DFT results

Within r2SCAN with HSE06 band edges, nitrogen at the oxygen position (N_{O}) in gallium vanadate in #63 (8g site at (0.23, 0.98, 0.25)) (remark: further charges may be stable) is found to have a zero phonon line (electron capture at charge 0) of 2.47 eV, a relaxation energy (electron capture at charge 0) of 0.82 eV, a mean phonon energy (electron capture at charge 0) of 74 meV, a lower bound on the Huang Rhys factor (electron capture at charge 0) of 11.2, a classical barrier to nonradiative capture (electron capture at charge 0) of 0.83 eV and an emission peak if radiative (electron capture at charge 0) of 1.65 eV.
Cd5Se4S in P3m1 was studied in r2SCAN+rVV10, where its electron mass (in the ab plane) equals 0.12 m_e and its electron mass (along c) equals 0.11 m_e.
Mg3Rh2 in #139 was studied in DFT (r2SCAN), where its permittivity at 633 nm (ε1) equals -5.0 and its permittivity at 633 nm (ε2) equals 13.
Within DFT (r2SCAN), SrPtO3 in #63 is found to have a strongest infrared line of 490 cm-1, a strongest infrared line's intensity of 1308 km/mol, a total infrared intensity of 2999 km/mol and a highest polar longitudinal frequency of 651 cm-1.
Li5Nb6O18 in P1 was studied in DFT (r2SCAN), where its electron density of states mass equals 8.5 m_e, its effective density of conduction states at 300 K equals 6.2e+20 per cm³, its distance to the next conduction band of its spin equals 0.03 eV, its distance to the conduction bottom of the other spin equals 2.59 eV, its hole mass equals 22 m_e and its hole density of states mass equals 11 m_e.
Within a dielectric-dependent hybrid with spin–orbit coupling, KTa0.25Sb0.75O3/CaZrO3 on KTa0.25Sb0.75O3(001) (remark: this method failed a lab check: barrier for electrons) is found to have an electron barrier from the first layer into the second of 3.140 eV.
SrHfP2O8 in #147 was studied in DFT (PBEsol), where its lattice constant a equals 5.229 Å, its lattice constant c equals 7.028 Å, its density equals 4.550 g/cm³ and its mean distance to the nearest neighbour equals 1.675 Å.
Within r2SCAN+rVV10 shifted to the HSE06 gap, Na2Sr3CeS6 in C2/m is found to have a theoretical onset above band gap of 0.23 eV, an onset of direct absorption at 10 per μm of 2.74 eV, a direct absorption at 589 nm of 0.00 per μm and an efficiency of an ideal solar cell 0.5 μm thick by direct absorption of 10.0 %.